HSE06 hybrid DFT run on Cd4TeS7 (R3) finished: theoretical bandgap energy = 1.9 eV
r2SCAN meta-GGA run on PdMg2(11-22) surface (P6222) finished: surface formation energy = 1.0 J m-2